With DFT-r2SCAN, we obtain for SrMnGa₃ (#221) a logarithmic volume derivative of the magnetic moment of 1.66 and a bulk modulus −V(∂P/∂V) of 58.2 GPa.
Calculations on FeCo₂PdN (#123) with DFT-r2SCAN yield a logarithmic volume derivative of the magnetic moment of 0.61 and a bulk modulus −V(∂P/∂V) of 208 GPa.
With DFT-r2SCAN, we obtain for Sc4Co (I41/amd) a logarithmic volume derivative of the magnetic moment of 0.55 and a bulk modulus −V(∂P/∂V) of 64.0 GPa.
With DFT-r2SCAN, we obtain for Sc₃CoBi (#11) a logarithmic volume derivative of the magnetic moment of 4.36 and a bulk modulus −V(∂P/∂V) of 63.7 GPa.
With DFT-r2SCAN, we obtain for ScVAs (#62) a logarithmic volume derivative of the magnetic moment of 5.75 and a bulk modulus −V(∂P/∂V) of 114 GPa.
Calculations on Sr₂MnRh₄Ge₃ (#115) with DFT-r2SCAN yield a logarithmic volume derivative of the magnetic moment of 0.29 and a bulk modulus −V(∂P/∂V) of 114 GPa.
Calculations on copper hydrogen selenite (#14) with DFT-r2SCAN yield a logarithmic volume derivative of the magnetic moment of 0.00.
Calculations on iron digermanide (#123) with DFT-r2SCAN yield a logarithmic volume derivative of the magnetic moment of 1.72 and a bulk modulus −V(∂P/∂V) of 88.1 GPa.
Calculations on V₂CrFe (#123) with DFT-r2SCAN yield a logarithmic volume derivative of the magnetic moment of 2.97 and a bulk modulus −V(∂P/∂V) of 122 GPa.
With DFT-r2SCAN, we obtain for Sc₄CoNi (#15) a logarithmic volume derivative of the magnetic moment of 3.25 and a bulk modulus −V(∂P/∂V) of 67.8 GPa.
Calculations on NbNiRu (#38) with DFT-r2SCAN yield a logarithmic volume derivative of the magnetic moment of 13.2 and a bulk modulus −V(∂P/∂V) of 243 GPa.
With DFT-r2SCAN, we obtain for GdNi4B (P6/mmm) a logarithmic volume derivative of the magnetic moment of 0.15 and a bulk modulus −V(∂P/∂V) of 170 GPa.
Calculations on Gd₆Zn₂₃ (#225) with DFT-r2SCAN yield a logarithmic volume derivative of the magnetic moment of 0.03 and a bulk modulus −V(∂P/∂V) of 80.8 GPa.
Calculations on LaY9Sc2 (P4/mmm) with DFT-r2SCAN yield a logarithmic volume derivative of the magnetic moment of 1.75 and a bulk modulus −V(∂P/∂V) of 38.1 GPa.
Calculations on MnFeP₂ (#31) with DFT-r2SCAN yield a logarithmic volume derivative of the magnetic moment of 3.18 and a bulk modulus −V(∂P/∂V) of 92.5 GPa.
With DFT-r2SCAN, we obtain for Ti3Rh2Pd (P4/mmm) a logarithmic volume derivative of the magnetic moment of 1.48 and a bulk modulus −V(∂P/∂V) of 180 GPa.